Q: What does DFT (PBEsol) give for MgRuAl (Amm2)?
A: The unit cell volume (12 atoms) is 177.2 Å³ and the volume per atom is 14.77 Å³.

Q: What does HSE06 hybrid DFT give for Li₃NbO₄ (trilithium niobate) (Pnma)?
A: The unit cell volume (32 atoms) is 372.5 Å³.

Q: What does r2SCAN meta-GGA give for YCrN2 (R-3m)?
A: The unit cell volume (hexagonal axes, 12 atoms) is 137.5 Å³.

Q: What does DFT (PBEsol) give for InGaAlSb₃ (Cc)?
A: The unit cell volume is 734.8 Å³ and the number of atoms in the cell is 24.